Computed values

Within HSE06+D3, tetragonal CuBe2AlTe4 in I-42m is found to have a magnetic moment per formula unit of 0.00 μB.

Within r²SCAN+rVV10, orthorhombic ZnAl2SiP4 in Pmc2_1 is found to have a M_tot per f.u. of 0.00 μ_B.

Within LMBJ, cubic CsRbCdNiF6 in F-43m (remark: not the ground state) is found to have a total magnetic moment of 2.0 μB per formula unit.

delafossite LaCuO2 in R-3m was studied in HSE06, where its magnetic moment equals 0.00 μB per formula unit.

Within r²SCAN, rhombohedral Cs2Zn3RhF12 in R-3m is found to have a net moment of 0.92 μB/formula unit.

Within r²SCAN, RbY3O5 in Pnma is found to have a net moment per formula unit of 0.00 μB.

Within PBE, Fe3Ni5Zn2 in P4/mmm (remark: another spin order may be lower) is found to have a magnetic moment of 10.18 μB per formula unit.

rhombohedral Ga7Al4As11 in R3m was studied in r²SCAN, where its magnetic moment equals 0.00 μB/formula unit.